Formula, Space group, Method, Bulk resistivity at room temperature [μΩ-cm]
TiNbCu₄, Immm, r2SCAN, 21.0
Hf₃Se₂, I4/mmm, PBEsol+SOC, 30.0